Computed values

Compound, Space group, Functional, Volume of the conventional unit cell [Å³], Number of formula units Z
TaAg, #123, LDA, 32.76, 1